Simulation summary

Within AMSET without the carriers' screening of phonons (r2SCAN's bands fitted to HSE06's, with spin-orbit coupling), ordered Hg0.5Cd0.5Te in I-42d, #122 (temperature: 600, bands: hse06, carriers: holes, doping: 19) is found to have a Seebeck coefficient calculated with AMSET at 600 K and a hole concentration of 10¹⁹ cm⁻³ of 362 uV/K, a (S²σ)_max for hole doping (AMSET, T = 600 K) of 12.4 μW/(cm K²), a p-type PF_max (AMSET, best axis, 600 K) of 12.4 μW/(cm K²), a thermoelectric power factor (PF) anisotropy ratio, best/worst axis, with hole doping optimized for the best axis (AMSET, T = 600 K) of 1.0 and a dimensionless figure of merit at 600 K, optimized over hole concentration, for an assumed phonon thermal conductivity of 0.51.